[r²SCAN] Sr₃Au₄Al₄ (space group I4̄3m, no. 217): average partial charge on strontium by Bader partitioning = 1.40 e, average partial charge on gold by Bader partitioning = -2.57 e, average partial charge on aluminum by Bader partitioning = 1.52 e
[r²SCAN] Sc3SiTe2 (space group C2/m): average partial charge on scandium by Bader partitioning = 1.58 e, average partial charge on silicon by Bader partitioning = -2.05 e, average partial charge on tellurium by Bader partitioning = -1.34 e
[r²SCAN] HfAuZn₂ (space group Cmcm, no. 63): average partial charge on hafnium by Bader partitioning = 1.66 e, average partial charge on gold by Bader partitioning = -1.49 e, average partial charge on zinc by Bader partitioning = -0.09 e
[r²SCAN] Zr2Cu3Ga (space group Fmmm): average partial charge on zirconium by Bader partitioning = 1.41 e, average partial charge on copper by Bader partitioning = -0.71 e, average partial charge on gallium by Bader partitioning = -0.68 e
[r²SCAN+rVV10] Sr₁₀Bi₄O₃ (space group I4/mmm, no. 139): average partial charge on strontium by Bader partitioning = 1.33 e, average partial charge on bismuth by Bader partitioning = -2.15 e, average partial charge on oxygen by Bader partitioning = -1.55 e
[r²SCAN+U] V₉O₁₇ (space group P1, no. 1): average partial charge on vanadium by Bader partitioning = 2.16 e, average partial charge on oxygen by Bader partitioning = -1.15 e
[r²SCAN] Ca₃Al₄Si₂ (space group P6̄2m, no. 189): average partial charge on calcium by Bader partitioning = 1.31 e, average partial charge on aluminum by Bader partitioning = 0.10 e, average partial charge on silicon by Bader partitioning = -2.16 e
[r²SCAN] Fe₂Co₅Pt₅ (space group C2/m, no. 12): average partial charge on iron by Bader partitioning = 0.75 e, average partial charge on cobalt by Bader partitioning = 0.36 e, average partial charge on platinum by Bader partitioning = -0.66 e